Calculated properties

molybdite (MoO3), H interstitial
functional: r2SCAN+rVV10 with HSE06 band edges
remark: further charges may be stable
E(+1/0) - E_VBM: 2.14 eV
E_CBM - E(+1/0): 1.14 eV

In2V0.375Ti0.625O5 (Pna21), random alloy
functional: r2SCAN+U
mean abs. μ_spin in V spheres: 0.74 μB

Ba3NiSb2O9 (P63/mmc)
functional: r2SCAN+U and HSE06
highest polar LO phonon frequency: 740 cm-1

Cr3C2 (Pnma)
functional: r2SCAN
average QTAIM charge of Cr: 1.00 e
average QTAIM charge of C: -1.50 e